First-principles data

| compound | space group | system | theory | result |
|---|---|---|---|---|
| MgZr₄S₈ | C2/m | - | r²SCAN | energy above the convex hull 19 meV atom⁻¹; atomization energy per atom 5.49 eV atom⁻¹; D(E_F) 0.39 per eV per atom; unenhanced Sommerfeld coefficient γ 11.8 mJ/(mol K²); volumetric mass density 3.76 g/cc |
| BaCuZn₂ | R3m | - | r²SCAN | energy above the convex hull 7 meV atom⁻¹; atomization energy per atom 2.41 eV atom⁻¹; D(E_F) 0.52 per eV per atom; unenhanced Sommerfeld coefficient γ 4.88 mJ/(mol K²); volumetric mass density 5.87 g/cc |
| ZrNbC2 | R-3m | - | r²SCAN, quasi-harmonic to first order, at constant pressure, with the electrons' part, if any | C_P (r²SCAN, T = 300 K) 76.8 J/(mol K) |
| Ti4VBi2 | I4/mcm | - | r²SCAN | energy above the convex hull 0.0 meV atom⁻¹; atomization energy per atom 4.21 eV atom⁻¹; D(E_F) 0.85 per eV per atom; unenhanced Sommerfeld coefficient γ 14.07 mJ/(mol K²); volumetric mass density 7.64 g/cc; E_form (SOC) -0.195 eV atom⁻¹ |
| Hf₂NbGe₂ | P4/mbm | - | PBEsol+DMFT | electronic specific-heat coefficient γ 4.935 mJ/(mol K²) |
| CaMo₂O₅ | P2₁/m | biaxially strained by -1.5% in the (100) plane | PBEsol+DMFT | electronic specific-heat coefficient γ 9.408 mJ/(mol K²) |
| IrCu2Ga8 | C2/m | - | r²SCAN | energy above the convex hull 102 meV atom⁻¹; atomization energy per atom 3.53 eV atom⁻¹; D(E_F) 0.28 per eV per atom; unenhanced Sommerfeld coefficient γ 7.4 mJ/(mol K²); volumetric mass density 8.18 g/cc; E_form (SOC) -0.102 eV atom⁻¹ |
| La4RuZn | Cmmm | - | PBEsol+DMFT | electronic specific-heat coefficient γ 22.578 mJ/(mol K²) |
| Ir₂Co₅NiGe₄ | Fmm2 | - | PBEsol+DMFT | electronic specific-heat coefficient γ 77.58 mJ/(mol K²) |
| Ti₄W₂Ge₅ | Ibam | - | r²SCAN | energy above the convex hull 52 meV atom⁻¹; atomization energy per atom 5.36 eV atom⁻¹; D(E_F) 0.49 per eV per atom; unenhanced Sommerfeld coefficient γ 12.6 mJ/(mol K²); volumetric mass density 8.88 g/cc; E_form (SOC) -0.435 eV atom⁻¹ |
| Zr2MoO4(PO4)2 | Pbcn | - | r²SCAN | 50 K vibrational entropy 29 J/(mol K); 100 K vibrational entropy 90 J/(mol K); 200 K vibrational entropy 216 J/(mol K); 298 K vibrational entropy 320 J/(mol K); 600 K vibrational entropy 552 J/(mol K); 1000 K vibrational entropy 751 J/(mol K) |
| LaCr4Al8 | I4/mmm | - | r²SCAN | energy above the convex hull 9 meV atom⁻¹; atomization energy per atom 3.88 eV atom⁻¹; D(E_F) 0.27 per eV per atom; unenhanced Sommerfeld coefficient γ 8.2 mJ/(mol K²); volumetric mass density 4.27 g/cc |